formula & symmetry & theory & remark & result \\
\hline
MnAgO$_2$ & C2/m & PBEsol+SOC & not the ground state & M$_{tot}$ 3.98 μB per formula unit \\
Na2PbMnP2O8 & P-3m1 & GGA-PBEsol & another spin order may be lower & magnetic moment 5.00 μB/formula unit \\
U3Si & I4/mcm & r²SCAN & - & net magnetic moment 1.61 μB per formula unit \\
Th$_3$BiSe$_4$I & Pm & HSEsol & - & total magnetic moment 0.00 μB per formula unit \\
PtCoMoV & Pmmm & r²SCAN & - & total magnetic moment 0.00 μB per formula unit \\
Al$_8$In$_8$BeZn$_7$O$_{32}$ & Fmm2 & r2SCANh & - & total magnetic moment per formula unit 0.00 μ_B \\
HfAg$_2$Se$_2$S & Cmc2$_1$ & r2SCAN+rVV10 & - & magnetic moment per formula unit 0.00 μB \\
CoIr$_9$Ru$_2$ & P4/mmm & optPBE-vdW & doubtful; other calculations of this phase find no net moment & magnetic moment per formula unit 0.57 μB \\
Pd$_3$SrP & P4mm & r²SCAN & - & magnetic moment per formula unit 0.00 μB \\
BiPd$_6$Gd & Fm$\bar{3}$m & GGA-PBE & - & total spin moment 7.05 μB/formula unit \\
Sr2SiSe4 & P21 & r2SCAN+rVV10 & - & magnetic moment 0.00 μB/formula unit \\
Ta2CoNi6 & C2/m & r²SCAN & - & magnetic moment 0.00 μB/formula unit \\
Ni$_2$Co$_2$GeSi$_3$ & Amm2 & GGA-PBEsol & another spin order may be lower & net moment per formula unit 0.57 μB \\
Ni$_6$GeSi$_2$ & P$\bar{6}$2c & r²SCAN & - & total magnetic moment per formula unit 0.00 μB \\
PbPt$_3$KS$_2$ & R$\bar{3}$m & GGA-PBEsol & - & net moment 0.00 μB/formula unit \\
TcFe$_2$MnO$_6$ & R3 & r2SCAN+U & - & magnetic moment per formula unit 2.0 μB \\
Sc6Ni15Si7 & R3m & r²SCAN & - & magnetic moment per formula unit 0.00 μB \\
Sc$_{15}$RbO$_4$ & P6$_3$/mmc & r²SCAN & the magnetic order is undecided & total spin moment 7.85 μB per formula unit \\
calcium heptafluorotantalate & Cmcm & HSE06 & - & total spin moment 0.00 μB per formula unit \\
La5Ru2 & C2/c & r²SCAN & - & magnetic moment per formula unit 0.00 μB \\
Al$_8$CuFe$_4$ & I4/mmm & r²SCAN & - & magnetic moment 0.00 μB per formula unit \\
AuLaS$_2$ & Pnnm & r²SCAN & - & magnetic moment per formula unit 0.00 μB \\
Sn$_2$Nb$_3$Ti$_3$ & R32 & r²SCAN & - & magnetic moment per formula unit 1.71 μB \\
Cr2Ag2SbS6 & C2/m & HLE17 & other calculations of this phase find no net moment & total magnetic moment per formula unit 5.00 μB \\